## 2H-MoSe2 (P63/mmc), Ta on Mo's site
r2SCAN+rVV10 with HSE06 band edges results
remark: The perfect crystal gains by a distortion that a defect or a carrier set off in another calculation, so it is probably unstable at 0 K, and these numbers are for the undistorted form
E(0/−1) - E_VBM: 0.09 eV
E_CBM - E(0/−1): 1.39 eV

## a-O₆₆.₆₇Si₃₃.₃₃, Coᵢ center, mean over sites
HSE06 hybrid DFT results
remark: this method failed its lab check; a learned potential made the glass; HSE06 spreads holes too much in silica
E(+2/+1) - E_VBM: 2.37 eV
E_CBM - E(+2/+1): 5.12 eV
E(+1/0) - E_VBM: 5.37 eV
E_CBM - E(+1/0): 2.13 eV